DFT results

- tetragonal ordered Ba0.5Ca0.5O [P4/mmm]: HISS atomic volume 17.8 A^3/atom
- tetragonal Ba3GeO [I4/mcm]: r2SCAN+rVV10 ab-plane effective electron mass 0.55 m₀, electron effective mass m_e* along the c direction 0.090 m₀
- hexagonal Ti6IrTe2 [P-62m]: DFT-r2SCAN 3d-projected local density of states at the Fermi level per eV per titanium atom 1.01, 5d-projected local density of states at the Fermi level per eV per iridium atom 0.25, 5s-projected local density of states at the Fermi level per eV per tellurium atom 0.006, 5p-projected local density of states at the Fermi level per eV per tellurium atom 0.029
- tetragonal Sc2OsZn [P4/mmm]: DFT-r2SCAN mean interband ε″ (800–2500 nm) 16
- trigonal YGa3Te6 [P-31c]: r2SCAN+rVV10 shear modulus of elasticity 9 GPa, Young's modulus E 22 GPa
- Ni2Sc2O7 [Fd-3m], interstitial Ni, in equilibrium with the phases into which the crystal would decompose: r2SCAN with HSE06 band edges (remark: further charges may be stable) formation energy with the Fermi level at midgap 2.49 eV
- rhombohedral YAg3S2Cl2 [R-3m]: DFT-r2SCAN magnetic moment 0.00 μB/atom
- triclinic CuCdHgAs2O8 [P1]: B3LYP computed energy band gap 3.09 eV